First-principles data

Task: estimate the DFT-PBEsol result for orthorhombic InGa2AlP4 [Pmm2].
Answer: volume of the conventional unit cell 171.4 Å³ and number of formula units Z 1

Task: estimate the DFT (r2SCAN) result for tetragonal Ti3Re4Ni2 [I4/mmm].
Answer: volume of the conventional unit cell 252.4 Å³ and number of atoms in the cell 18